r²SCAN+rVV10 predicts that Ag₂TiBr₆ (R3̄) has a volume of the unit cell (hexagonal axes, 27 atoms) of 722.5 Å³.
r²SCAN+SOC gives TaIrSi (Pnma) a unit cell volume of 175.7 Å³ and a number of formula units Z of 4.
r²SCAN predicts that Fe₃Ni₃B₂ (P2₁) has a cell volume V (16 atoms) of 153.9 Å³.
r²SCAN+rVV10 gives Co2PdSn4Se12 (C2/m) a unit cell volume of 930.6 Å³ and a number of atoms in the cell of 38.